Simulation summary

formula, space group, method, result
Ba2Pt6InSi, C2/m, r2SCAN, interband contribution to ε2 at 3 eV 13; interband contribution to ε2 at 5 eV 4.8
Mo₂Nb₃Ta₂, C2/m, r2SCAN, interband contribution to ε2 at 3 eV 21; interband contribution to ε2 at 5 eV 19
TiFe₂Si, P4/mmm, r2SCAN, interband contribution to ε2 at 3 eV 26; interband contribution to ε2 at 5 eV 11
BaAuIn4, Cmcm, r2SCAN, interband contribution to ε2 at 3 eV 11; interband contribution to ε2 at 5 eV 3.6
InZnSb, Pnma, r2SCAN+rVV10, interband contribution to ε2 at 3 eV 19; interband contribution to ε2 at 5 eV 3.8
CaAs, P6₃/mmc, r2SCAN+rVV10, interband contribution to ε2 at 0.5 eV 0.00; interband contribution to ε2 at 0.75 eV 0.00; interband contribution to ε2 at 1 eV 0.00; interband contribution to ε2 at 1.25 eV 0.04; interband contribution to ε2 at 1.5 eV 0.08; interband contribution to ε2 at 2 eV 0.26
Nb12PdIn3, Pmmm, r2SCAN, interband contribution to ε2 at 3 eV 18; interband contribution to ε2 at 5 eV 9.6
Zn₂Mo, Fd-3m, r2SCAN, interband contribution to ε2 at 3 eV 16; interband contribution to ε2 at 5 eV 8.4
Y₆BSe₃S₂, C2/m, r2SCAN, interband contribution to ε2 at 0.5 eV 11; interband contribution to ε2 at 0.75 eV 6.1; interband contribution to ε2 at 1 eV 6.3; interband contribution to ε2 at 1.25 eV 5.8; interband contribution to ε2 at 1.5 eV 5.5; interband contribution to ε2 at 2 eV 5.6
cubic perovskite YbCsF₃, -, r2SCAN, interband contribution to ε2 at 0.5 eV 0.15; interband contribution to ε2 at 0.75 eV 0.11; interband contribution to ε2 at 1 eV 0.11; interband contribution to ε2 at 1.25 eV 0.22; interband contribution to ε2 at 1.5 eV 0.19; interband contribution to ε2 at 2 eV 1.4
PdBaAsO₆, P312, r2SCAN, interband contribution to ε2 at 3 eV 3.8; interband contribution to ε2 at 5 eV 2.6
Ru₃Zr₃Ge₂Si, P-62m, r2SCAN, interband contribution to ε2 at 3 eV 22; interband contribution to ε2 at 5 eV 10
Au₄AgPd₄, I4/mmm, r2SCAN, interband contribution to ε2 at 3 eV 11; interband contribution to ε2 at 5 eV 4.9
AuCuPt₂, C2/m, r2SCAN, interband contribution to ε2 at 3 eV 10; interband contribution to ε2 at 5 eV 5.3
Bi₂InCa₃N, Immm, r2SCAN+rVV10, interband contribution to ε2 at 0.5 eV 7.2; interband contribution to ε2 at 0.75 eV 8.0; interband contribution to ε2 at 1 eV 8.0; interband contribution to ε2 at 1.25 eV 9.7; interband contribution to ε2 at 1.5 eV 6.8; interband contribution to ε2 at 2 eV 6.5
AlVPd₂, P4/mmm, r2SCAN, interband contribution to ε2 at 3 eV 12; interband contribution to ε2 at 5 eV 6.8
PdIrZrHf, F-43m, r2SCAN, interband contribution to ε2 at 0.5 eV 67; interband contribution to ε2 at 0.75 eV 54; interband contribution to ε2 at 1 eV 46; interband contribution to ε2 at 1.25 eV 23; interband contribution to ε2 at 1.5 eV 16; interband contribution to ε2 at 2 eV 8.8
AlPd₂MgLa, P4/nmm, r2SCAN, interband contribution to ε2 at 0.5 eV 102; interband contribution to ε2 at 0.75 eV 46; interband contribution to ε2 at 1 eV 27; interband contribution to ε2 at 1.25 eV 20; interband contribution to ε2 at 1.5 eV 17; interband contribution to ε2 at 2 eV 11
Y₂GeSb, Cmcm, r2SCAN+rVV10, interband contribution to ε2 at 3 eV 14; interband contribution to ε2 at 5 eV 9.1
AuPdSb, I4mm, r2SCAN, interband contribution to ε2 at 0.5 eV 42; interband contribution to ε2 at 0.75 eV 30; interband contribution to ε2 at 1 eV 27; interband contribution to ε2 at 1.25 eV 22; interband contribution to ε2 at 1.5 eV 21; interband contribution to ε2 at 2 eV 19
Sc2NbPd9, P4/mmm, r2SCAN, interband contribution to ε2 at 3 eV 25; interband contribution to ε2 at 5 eV 7.2
PdGe2, Cmce, r2SCAN, interband contribution to ε2 at 0.5 eV 59; interband contribution to ε2 at 0.75 eV 39; interband contribution to ε2 at 1 eV 37; interband contribution to ε2 at 1.25 eV 33; interband contribution to ε2 at 1.5 eV 28; interband contribution to ε2 at 2 eV 29
Zr3N2, P-3m1, r2SCAN, interband contribution to ε2 at 0.5 eV 43; interband contribution to ε2 at 0.75 eV 43; interband contribution to ε2 at 1 eV 49; interband contribution to ε2 at 1.25 eV 25; interband contribution to ε2 at 1.5 eV 20; interband contribution to ε2 at 2 eV 25
AlPt₆Ca₂B, R-3m, r2SCAN, interband contribution to ε2 at 3 eV 14; interband contribution to ε2 at 5 eV 5.6
AlPt₂SrGe, P4/nmm, r2SCAN, interband contribution to ε2 at 0.5 eV 80; interband contribution to ε2 at 0.75 eV 49; interband contribution to ε2 at 1 eV 31; interband contribution to ε2 at 1.25 eV 18; interband contribution to ε2 at 1.5 eV 13; interband contribution to ε2 at 2 eV 7.9
La4SiPS2, P2/m, r2SCAN+rVV10, interband contribution to ε2 at 0.5 eV 2.0; interband contribution to ε2 at 0.75 eV 2.1; interband contribution to ε2 at 1 eV 4.5; interband contribution to ε2 at 1.25 eV 7.6; interband contribution to ε2 at 1.5 eV 7.5; interband contribution to ε2 at 2 eV 5.5
Ir₅NbHf₆, Cmmm, r2SCAN, interband contribution to ε2 at 0.5 eV 69; interband contribution to ε2 at 0.75 eV 47; interband contribution to ε2 at 1 eV 33; interband contribution to ε2 at 1.25 eV 29; interband contribution to ε2 at 1.5 eV 25; interband contribution to ε2 at 2 eV 23
AlSr₂Ge₃, Fmmm, r2SCAN, interband contribution to ε2 at 0.5 eV 39; interband contribution to ε2 at 0.75 eV 33; interband contribution to ε2 at 1 eV 26; interband contribution to ε2 at 1.25 eV 15; interband contribution to ε2 at 1.5 eV 12; interband contribution to ε2 at 2 eV 11
NiCu3, I4/mmm, r2SCAN, interband contribution to ε2 at 3 eV 9.9; interband contribution to ε2 at 5 eV 5.4
FeNi2Cu, I4/mmm, r2SCAN, interband contribution to ε2 at 3 eV 12; interband contribution to ε2 at 5 eV 5.3
CrAlB, Cmcm, r2SCAN, interband contribution to ε2 at 0.5 eV 13; interband contribution to ε2 at 0.75 eV 15; interband contribution to ε2 at 1 eV 13; interband contribution to ε2 at 1.25 eV 13; interband contribution to ε2 at 1.5 eV 19; interband contribution to ε2 at 2 eV 24
Mg5Ag6Ge, Immm, r2SCAN, interband contribution to ε2 at 0.5 eV 101; interband contribution to ε2 at 0.75 eV 54; interband contribution to ε2 at 1 eV 34; interband contribution to ε2 at 1.25 eV 30; interband contribution to ε2 at 1.5 eV 27; interband contribution to ε2 at 2 eV 18